Computed values

At the rev-vdW-DF2 level, Ge3Te4 [R-3m, rhombohedral] shows a net moment per formula unit of 0.00 μB.
At the WC+U level, potassium chromium disulfide [P-3m1, trigonal] (remark: another spin order may be lower) shows a net moment per formula unit of 3.0 μB.
At the MS2 level, BaFeSi4O10 [P4/ncc, tetragonal] shows a total magnetic moment of 4.0 μB per formula unit.
According to DFT (r2SCAN), MoReTe4 [P-6m2] (remark: another spin order may be lower) has a total magnetic moment of 0.96 μB per formula unit.